Computed values

| Compound | Space group | Functional | Result |
|---|---|---|---|
| ScInAlN$_{3}$ | P3m1 | PBEsol on HSE06 bands + spin-orbit coupling | direction-averaged μ$_{e}$ at 300 K 181.5 cm2/V·s; in-plane (basal) electron mobility at 300 K 187.3 cm2/V·s; μ$_{e}$,∥c (300 K) 170.1 cm2/V·s; isotropically averaged hole mobility (T = 300 K) 84.70 cm2/V·s; hole mobility within the (001) plane at 300 K 45.83 cm2/V·s; μ$_{h}$ along c at 300 K 162.5 cm2/V·s |
| Na$_{2}$As$_{2}$SeS$_{3}$ | P1 | r2SCAN | mass density 3.15 g/cm^3; energy above the convex hull of competing phases 0 meV per atom; cohesion energy 3.12 eV per atom |